When FeAuBi4 [#10] is calculated with r2SCAN meta-GGA (remark: doubtful: it includes the strain energy of another functional's geometry), the ΔEf is 0.2 eV atom⁻¹.

When NiAg3 [#47] is calculated with EAM (force field) (remark: doubtful: it relaxed to a cell whose proportions differ from the given one's by over 8%), the Voigt–Reuss–Hill shear modulus is 37.41 GPa, the Young's modulus E in the Hill approximation is 101.3 GPa, the ν (Hill average) is 0.354, the polycrystalline longitudinal sound velocity is 4.072 km s⁻¹, the transverse elastic wave velocity in the polycrystal is 1.934 km s⁻¹ and the Debye temperature from elastic constants is 257.8 K.

When Sc6CoSb2 [P-62m] is calculated with r2SCAN meta-GGA, the wavelength at the reflectance minimum is 460 nm and the R at the reflectance dip is 39 %.

We ran r2SCAN meta-GGA on ScMgPd [P-62m] and found that its plasma frequency ωp is 3.16 eV, its Fermi velocity vF (rms) is 2.94 ×10⁵ m/s, its bulk resistivity × electron mean free path is 16.6 ×10⁻¹⁶ Ω m², its minimum plasma energy ħω_p is 2.46 eV, its Drude plasma energy (maximum over directions) is 4.23 eV and its resistivity–mean free path product along the best axis is 8.91 ×10⁻¹⁶ Ω m².